Computed values

Ba5In4Te4S7 [Imm2] / HSEsol / cell volume 1236 Å³ / number of atoms in the cell 40 / volume per atom 30.89 Å³
rhombohedral intermetallic Ba8Ir4AlGa3 [R3m] / PBEsol / cell volume (hexagonal axes, 48 atoms) 1698 Å³
C14 TiCr2 / r²SCAN / unit-cell volume 159.0 Å³ / number of atoms in the cell 12
tetragonal LiCuO (lithium copper oxide) [I4/mmm] / PBE / cell volume 280.6 Å³ / number of atoms in the cell 24
hexagonal intermetallic TaCu3Al2 [P63/mmc] / HSE06 / unit-cell volume (12 atoms) 166.1 Å³
tetragonal Sr2ZnF6 (strontium zinc fluoride) [I4/mmm] / HSE06 / conventional cell volume 252.7 Å³ / number of formula units Z 2
rhombohedral CaAl2SnO6 (calcium aluminum tin oxide) [R32] / rigid-ion Morse (force field) / cell volume V (hexagonal axes, 30 atoms) 301.3 Å³
hexagonal intermetallic Sr5Mg [P-6m2] / PET-OMAD-S (machine-learned potential) / cell volume V 285.0 Å³ / number of atoms in the cell 6 / volume per atom 47.51 Å³
monoclinic NaLiTaNbO6 [C2] / optB88-vdW / unit cell volume 261.2 Å³ / number of atoms in the cell 20
Cr2(SO4)3 [P21/c] / r2SCAN+U / cell volume V (68 atoms) 801.7 Å³
triclinic NbBr5 (niobium bromide) [P-1] / HSE06+D3 / unit cell volume 357.8 Å³ / number of atoms in the cell 12
monoclinic intermetallic Fe2RuNi [P2/m] / PBEsol / volume of the unit cell (Z = 1) 45.77 Å³
zinc-blende AlP / optB86b-vdW / volume of the conventional unit cell 165.4 Å³ / number of atoms in the cell 8 / volume per atom 20.67 Å³
monoclinic Hf3ZrSe8 (hafnium zirconium selenide) [C2/m] / r2SCAN+D3(BJ) / cell volume V (24 atoms) 604.6 Å³
cubic Cs2NaZnF6 (cesium sodium zinc fluoride) [Fm-3m] / r²SCAN / cell volume (40 atoms) 658.5 Å³
trigonal SiGe [P3m1] / PBE / cell volume V 176.5 Å³ / number of formula units Z 4
tetragonal Rb2MgMnF6 (rubidium magnesium manganese fluoride) [P4/mmm] / MACE-MPA-0 (machine-learned potential) (remark: not the ground state) / cell volume 152.6 Å³ / number of atoms in the cell 10
hexagonal-diamond Ge [P63/mmc] / PET-OMAD-S (machine-learned potential) / unit cell volume (4 atoms) 91.08 Å³
cubic La2FeVS6 (lanthanum iron vanadium sulfide) [Fm-3m] / MACE-MPA-0 (machine-learned potential) / unit cell volume (40 atoms) 814.3 Å³
chalcopyrite BeGeAs2 / MS2 / cell volume V (Z = 4) 315.2 Å³
Cr5Pt [Cmmm] / PET-OMat-S (machine-learned potential) / unit cell volume 154.8 Å³ / number of atoms in the cell 12 / volume per atom 12.90 Å³
InGa2N3 [C2221] / GFN1-xTB (tight binding) / unit cell volume (24 atoms) 338.9 Å³
tetragonal Ca3Nb2O8 (calcium niobium oxide) [I41/a] / HSE06 / cell volume 1367 Å³ / number of atoms in the cell 104
tetragonal Ga2BC2 [I4/mmm] / r2SCAN+SOC / unit cell volume 109.0 Å³ / number of atoms in the cell 10